DFT results

With r²SCAN+rVV10, we obtain for trigonal Pu3TeBr7 (space group P3m1, trigonal) a unit cell volume (Z = 1) of 409.4 Å³ and a volume per atom of 37.22 Å³. With DFT-PBEsol, we obtain for hexagonal MgBi (space group P-6m2, hexagonal) a unit cell volume of 53.45 Å³ and a number of atoms in the cell of 2. Calculations on B2 RhAl (space group Pm-3m) with AM05 yield a unit cell volume of 26.23 Å³ and a number of formula units Z of 1. Calculations on monoclinic Ba2CrO4 (space group P21/c, monoclinic) with r²SCAN+U yield a unit cell volume (Z = 4) of 476.8 Å³. With HSEsol, we obtain for cubic Th3SbAs3 (space group P213, cubic) a unit cell volume of 713.7 Å³ and a number of atoms in the cell of 28. With r²SCAN+D4, we obtain for cubic perovskite CaTiO3 a unit cell volume of 56.85 Å³, a number of formula units Z of 1 and a volume per atom of 11.37 Å³. With DFT (r2SCAN), we obtain for tetragonal BaMg2Au2 (space group I4/mmm, tetragonal) a unit cell volume (10 atoms) of 252.8 Å³ and a volume per atom of 25.28 Å³. Calculations on Pd14BiPbAs4 (space group Cmmm) with DFT (r2SCAN) yield a unit cell volume (40 atoms) of 678.7 Å³. With r²SCAN+rVV10, we obtain for cubic Hg4Ge23 (space group Pm-3n, cubic) a unit cell volume of 1198 Å³, a number of atoms in the cell of 54 and a volume per atom of 22.18 Å³. With r²SCAN+rVV10, we obtain for Na2S·5H2O (space group Cmcm) a unit cell volume of 674.6 Å³ and a number of formula units Z of 4. With DFT (r2SCAN), we obtain for rhombohedral ZrVC2 (space group R-3m, rhombohedral) a unit cell volume (hexagonal axes) of 130.9 Å³, a number of atoms in the cell of 12 and a volume per atom of 10.90 Å³. With r²SCAN+rVV10, we obtain for cubic GaTi4Te8 (space group F-43m, cubic) a unit cell volume of 1422 Å³, a number of formula units Z of 4 and a volume per atom of 27.35 Å³. Calculations on rhombohedral MgMoN2 (space group R3m, rhombohedral) with DFT (r2SCAN) yield a unit cell volume (hexagonal axes, 12 atoms) of 116.9 Å³. With HISS+SOC, we obtain for orthorhombic MoPtSi (space group Cmmm, orthorhombic) a unit cell volume of 171.7 Å³, a number of atoms in the cell of 12 and a volume per atom of 14.31 Å³. Calculations on tetragonal Ti2IrAu2 (space group I4/mmm, tetragonal) with DFT (r2SCAN) yield a unit cell volume of 162.2 Å³ and a number of atoms in the cell of 10. Calculations on orthorhombic HfZr3O8 (space group Cmmm, orthorhombic) with MACE-MPA-0 (machine-learned potential) yield a unit cell volume of 271.2 Å³, a number of atoms in the cell of 24 and a volume per atom of 11.30 Å³.